Computed values

1. Fe5Pt [#65]: r2SCAN with spin–orbit coupling magnetic hardness parameter 0.53, bound on the energy product 1026 kJ/m³, spin magnetisation 2.27 T
2. MoCoNi6 [#38]: r2SCAN with spin–orbit coupling magnetic hardness parameter 1.17, bound on the energy product 24 kJ/m³, spin magnetisation 0.35 T
3. Ni3Ir [#166]: r2SCAN with spin–orbit coupling magnetic hardness parameter 3.58, bound on the energy product 99 kJ/m³, spin magnetisation 0.70 T